formula	symmetry	method	remark	result
MoTiMgSe4	#8	r²SCAN	the magnetic order is undecided	net magnetic moment 0.27 μB per formula unit
V2SnO5	#14	r²SCAN+U+rVV10	-	total magnetic moment per formula unit 0.00 μB
Pt3Si	#12	r²SCAN	-	total magnetic moment per formula unit 0.00 μB
Sn3Na4F10	#15	r²SCAN	-	net magnetic moment 0.00 μB per formula unit
Zn4Be2Au3Cu6	#139	r²SCAN	-	total spin moment 0.00 μB/formula unit
TiCo2MgO6	#146	r²SCAN+U	-	net magnetic moment 0.00 μB/formula unit
GaMgCa	#189	r²SCAN	-	net magnetic moment 0.00 μB per formula unit
V2Ta4C3S3	#15	r²SCAN	-	total magnetic moment per formula unit 0.00 μB
BiDy2PrCs4SeS7	#8	r²SCAN	4f moments left out	total magnetic moment 0.00 μB per formula unit
LuHf3NiIr3Bi4	R3m	r²SCAN+rVV10	-	total spin moment 0.00 μB/formula unit
manganese thiochromite	#2	HSEsol	doubtful	total spin moment 0.00 μB per formula unit
HfCaF6	#225	r²SCAN	-	total magnetic moment per formula unit 0.00 μB
CrTiHf2N4	#119	GGA-PBEsol	another spin order may be lower	magnetic moment 2.32 μB per formula unit
FeZnNa4O6	#5	r²SCAN+U	-	total magnetic moment 0.00 μB per formula unit
BaCr2Te4	P-1	r²SCAN+rVV10	the magnetic order is undecided	total magnetic moment 6.00 μB/formula unit
Na2CsSb	#164	r²SCAN+rVV10	-	total magnetic moment 0.00 μB/formula unit
BiCo3La3	#176	HISS	doubtful; another spin order may be lower	magnetic moment 3.15 μB/formula unit
Ag3Pt4Rh	#156	GGA-PBEsol	doubtful; another spin order may be lower	net moment per formula unit 0.76 μB
V2MgO4	#141	r²SCAN	-	net magnetic moment 0.00 μB per formula unit
Hg3RhK	#221	r²SCAN	-	total magnetic moment 0.00 μB/formula unit
SnCdSBr2	#63	r²SCAN+rVV10	-	magnetic moment per formula unit 0.00 μB
triiron aluminide	#223	r²SCAN	-	magnetic moment 7.29 μB/formula unit
AlRuCoV	#216	r²SCAN	-	total magnetic moment 0.00 μB per formula unit
Co2PtPd	P4/nmm	r²SCAN	-	total magnetic moment 4.74 μB/formula unit
LaOSe	#142	r²SCAN+rVV10	-	total magnetic moment 0.00 μB/formula unit
MnCa6N5	#193	r²SCAN	-	net moment per formula unit 0.00 μB
KNiFeF6	P312	r²SCAN+U	the magnetic order is undecided	magnetic moment 3.00 μB per formula unit
ilmenite-type manganese metagermanate	#148	GGA-PBEsol	-	total spin moment 0.00 μB per formula unit
Ga2CdI2Br6	#147	r²SCAN	-	magnetic moment per formula unit 0.00 μB
Na3Ge5SbO14	#150	r²SCAN	-	total magnetic moment per formula unit 0.00 μB
TaLi3S4	#186	r²SCAN	-	total magnetic moment per formula unit 0.00 μB
chalcopyrite zinc germanium arsenide	-	HSE06+D3	-	total magnetic moment per formula unit 0.00 μB